DFT results

formula & symmetry & theory & result \\
\hline
NaMgLaAg & F-43m, No. 216 & PET-MAD-S 1.6 (machine-learned potential) & volume of the conventional unit cell 424.5 Å³; number of atoms in the cell 16 \\
YAlIn$_2$N$_4$ & Cmmm, No. 65 & PET-OMat-S (machine-learned potential) & unit cell volume 196.2 Å³; number of atoms in the cell 16 \\
LiAu$_2$ & P6/mmm, No. 191 & PET-OMat-S (machine-learned potential) & cell volume V (Z = 1) 53.72 Å³ \\
ordered InTe$_{0.25}$Se$_{0.25}$S$_{0.5}$ & P3m1, No. 156 & PET-OMAD-S+D3(BJ) (machine-learned potential) & conventional cell volume (8 atoms) 217.1 Å³; volume per atom 27.13 Å³ \\